{"formula": "zircon-type ZrSiO₄", "xc": "Boltzmann equation in the hybrid HSE06", "ratio of the best direction's lattice thermal conductivity to the worst's at 300 K by the Boltzmann equation in HSE06": 1.22, "lattice thermal conductivity in its worst direction at 300 K by the Boltzmann equation in HSE06 [W/(m K)]": 19.43, "mean width of the phonons, as a share of their frequency, in HSE06 at 300 K [%]": 0.9, "mean lattice thermal conductivity at 300 K by the Boltzmann equation in HSE06 [W/(m K)]": 20.84, "lab value": "thermal conductivity 6.1 W/(m K) (zircon, ceramic)"}
{"formula": "(101̄0)-oriented intermetallic U₄ReOsAl₆ surface", "sg": "P3̄m1, trigonal", "case": "film thickness 9.0 Å", "xc": "PBEsol", "remark": "doubtful: the cells may differ in a second way, such as a distortion that only some of them made, so their differences needn't come from the stated change", "magnetic moment [μB per atom]": 0.2}
{"formula": "K₅Sb₂As₂", "sg": "C2/m, monoclinic", "xc": "r2SCAN+rVV10", "states at Fermi level with spin-orbit coupling [per eV per atom]": 0.18}
{"formula": "Na2AlGaSSe3", "sg": "P1", "xc": "PBEsol", "hole mass (harmonic mean over directions) [m_e]": 0.555}
{"formula": "C16H14Br2CuN2O4", "sg": "C2/c", "xc": "r2SCAN+rVV10", "magnetisation [T]": 0.029}
{"formula": "intermetallic Mg₅PdIn₂", "sg": "I4/mmm, tetragonal", "xc": "r²SCAN", "mean Bader charge (Mg) [e]": 1.38, "mean Bader charge (Pd) [e]": -4.50, "mean Bader charge (In) [e]": -1.19}
{"formula": "(102̄)-oriented Au₃Al(NO₂)₄(NO₃)₁₆ surface", "sg": "P1̄, triclinic", "xc": "r2SCAN+rVV10", "surface ionization energy [eV]": 7.9}
{"formula": "Sr₂Mn₂O₄Se", "sg": "Pnma, orthorhombic", "xc": "r2SCAN shifted to the HSE06 gap", "onset of direct absorption at 1 per μm [eV]": 3.56, "calculated onset above band gap [eV]": 0.69, "onset of direct absorption at 10 per μm [eV]": 4.05, "direct absorption at 589 nm [per μm]": 0.00, "efficiency of an ideal solar cell 0.5 μm thick by direct absorption [%]": 1.0}
{"formula": "CsK(H6TeO6)(SO4)", "sg": "P21/c", "xc": "HSE06", "calculated least direct gap [eV]": 5.56, "calculated band gap with spin-orbit coupling [eV]": 5.56, "calculated least direct gap with spin-orbit coupling [eV]": 5.56}
{"formula": "AgInGeTe₄", "sg": "I4̄, tetragonal", "case": "Mg at the In position, under the most favorable growth conditions for the defect", "xc": "r2SCAN+rVV10 with HSE06 band edges", "formation energy with Fermi level at valence band top (charge 0) [eV]": 0.84, "formation energy with Fermi level at valence band top (charge -1) [eV]": 0.87}
{"formula": "intermetallic NbV₂Ru", "sg": "P4/mmm, tetragonal", "case": "Ru-99 Moessbauer spectrometry", "xc": "r²SCAN", "isomer shift against Ru metal (Ru) [mm/s]": 0.12, "quadrupole coupling (Ru) [mm/s]": 0.56, "field gradient Vzz (Ru) [×10²¹ V/m²]": 7.27, "field gradient's asymmetry (Ru)": 0.00}
{"formula": "InPS₃", "sg": "Cmc2₁, orthorhombic", "xc": "HSE06+D3(BJ)", "formation energy [eV per atom]": -0.4}
{"formula": "potassium lithium tantalum telluride KLiTa₄Te₃", "sg": "P4/mmm, tetragonal", "xc": "r²SCAN", "bulk modulus [GPa]": 36}
{"formula": "intermetallic V₄Mo₃Rh", "sg": "Pmmm, orthorhombic", "xc": "r²SCAN", "elastic constant (C11) [GPa]": 395, "elastic constant (C12) [GPa]": 163, "elastic constant (C13) [GPa]": 163, "elastic constant (C22) [GPa]": 355, "elastic constant (C23) [GPa]": 208, "elastic constant (C33) [GPa]": 356}
{"formula": "Hf₂PtS₃Se₃", "sg": "Cm, monoclinic", "case": "atomically thin sheet, layer number N = 1", "xc": "r2SCAN+rVV10", "cleavage energy [J/m²]": 0.3}
{"formula": "intermetallic PrCoAl₄", "sg": "Pmma, orthorhombic", "xc": "r²SCAN", "plasma frequency [eV]": 1.93, "rms Fermi velocity [×10⁵ m/s]": 3.31, "resistivity times mean free path [×10⁻¹⁶ Ω m²]": 50.2, "lowest plasma frequency [eV]": 1.75, "highest plasma frequency [eV]": 2.06, "resistivity times mean free path along best axis [×10⁻¹⁶ Ω m²]": 46.8}